Q: What does r2SCAN meta-GGA give for Hf3 V8 W1 in P3m1, No. 156?
A: The perceptual lightness L* is 83, the CIELAB a* (+ red, − green) is 0.00, the color parameter b* is 0.00 and the CIELAB chroma C* is 1.

Task: estimate the r2SCAN meta-GGA result for La2Pd5P2 in P4/mmm.
Answer: perceptual lightness L* 78, CIELAB a* (+ red, − green) -2, color parameter b* 5 and CIELAB chroma C* 6

Q: What does r2SCAN meta-GGA give for Al6 In1 Zn12 in R-3m, No. 166?
A: The perceptual lightness L* is 94, the CIELAB a* (+ red, − green) is 0.00, the color parameter b* is 0.00 and the CIELAB chroma C* is 0.00.

Task: estimate the r2SCAN meta-GGA result for Au1 Nb1 S2 in P-6m2, No. 187.
Answer: perceptual lightness L* 69, CIELAB a* (+ red, − green) 1, color parameter b* 9 and CIELAB chroma C* 9

Q: What does r²SCAN+rVV10 give for As2 Se3 Te1 Y6 in C2/m, No. 12?
A: The perceptual lightness L* is 43, the CIELAB a* (+ red, − green) is 11, the color parameter b* is -14 and the CIELAB chroma C* is 18.

Task: estimate the r2SCAN meta-GGA result for Co2 Ir3 in R-3m, No. 166.
Answer: perceptual lightness L* 89, CIELAB a* (+ red, − green) 0.00, color parameter b* 5 and CIELAB chroma C* 5

Task: estimate the r2SCAN meta-GGA result for C3 Mo2 Ta2 in C2/m, No. 12.
Answer: perceptual lightness L* 78, CIELAB a* (+ red, − green) 0.00, color parameter b* 4 and CIELAB chroma C* 4

Q: What does r2SCAN meta-GGA give for Ga3 Ir2 Mg3 Rh1 in P-62m, No. 189?
A: The perceptual lightness L* is 77, the CIELAB a* (+ red, − green) is 2, the color parameter b* is 1 and the CIELAB chroma C* is 2.